FeCo7 [Fm-3m] was studied in r²SCAN+rVV10, where its highest magnetic moment on any atom equals 2.91 μB, its magnetisation μ0M equals 2.07 T, its absolute value of the spin polarization at EF equals 59 % and its ferromagnetic stabilization energy relative to the lowest competing magnetic order equals 162 meV per magnetic atom.
rhombohedral HfSc3N [R-3m, no. 166] was studied in r²SCAN (remark: the magnetic order is undecided), where its highest magnetic moment on any atom equals 0.50 μB and its absolute value of the spin polarization at EF equals 3 %.
Within r²SCAN+U, rhombohedral Mn2ZnNa9O3F9 [R3m, no. 160] is found to have a highest magnetic moment on any atom of 3.99 μB, a magnetisation μ0M of 0.00 T and a ferromagnetic stabilization energy relative to the lowest competing magnetic order of -124 meV per magnetic atom.
tetragonal InPa2Sb [I4/mmm, no. 139] was studied in r²SCAN, where its highest magnetic moment on any atom equals 1.08 μB, its magnetisation μ0M equals 0.32 T and its absolute value of the spin polarization at EF equals 36 %.